Simulation summary

| Formula | Functional | Conduction band lineup (MgPSe<sub>3</sub> measured from GaS) [eV] |
|---|---|---|
| bilayer with MgPSe<sub>3</sub> on top of GaS | r²SCAN+rVV10 with HSE06 band edges | -0.0399 |